Simulation summary

Within DFT (PBEsol), cubic perovskite SrTiO3 is found to have a conventional cell volume of 59.23 Å³ and a number of atoms in the cell of 5.